First-principles data

r2SCAN run on PtIrO₄ in Cmmm finished: unit cell volume (12 atoms) = 129.3 Å³, volume per atom = 10.77 Å³
MACE-MPA-0 (machine-learned potential) run on Bi₈AuPd in C222 finished: unit cell volume = 592.3 Å³, number of atoms in the cell = 20, volume per atom = 29.61 Å³
PBEsol run on NbNi2 in Immm finished: unit cell volume (6 atoms) = 75.73 Å³
r2SCAN run on HfCrLiO₄ in Imma finished: unit cell volume = 316.1 Å³, number of formula units Z = 4, volume per atom = 11.29 Å³
PBEsol run on Cu3Zn2 in R-3m finished: conventional cell volume (hexagonal axes) = 180.0 Å³, number of atoms in the cell = 15
r2SCAN run on MgVB4 in P6/mmm finished: cell volume (6 atoms) = 52.32 Å³
rMS-RPBEl run on TiYP₂ in R3̄m finished: cell volume V (hexagonal axes, 12 atoms) = 226.9 Å³
HSE06 run on SnAuAg in F4̄3m finished: cell volume (Z = 4) = 270.1 Å³
BEEF-vdW run on Cu₃Ru in Cmmm finished: unit-cell volume = 102.7 Å³, number of atoms in the cell = 8
r2SCAN run on TiNbSbO6 in Pna21 finished: cell volume V = 465.1 Å³, number of formula units Z = 4
PBEsol run on Sc₉Pb₂N₆S₂ in P3̄m1 finished: cell volume = 276.3 Å³, number of atoms in the cell = 19
PBEsol run on PtMoZrHf in P4mm finished: cell volume V = 71.17 Å³, number of formula units Z = 1
PBEsol run on AlMgY in P6̄2m finished: volume of the unit cell = 208.2 Å³, number of formula units Z = 3, volume per atom = 23.13 Å³
r2SCAN+D4 run on alpha-Mo₂ZrO₈ finished: unit cell volume (Z = 6) = 1041 Å³
PBEsol run on AlInCaF₆ in P312 finished: unit-cell volume (Z = 1) = 150.4 Å³, volume per atom = 16.71 Å³
r2SCAN run on Cs2AgAlAs2 in Ibam finished: volume of the unit cell = 710.9 Å³, number of atoms in the cell = 24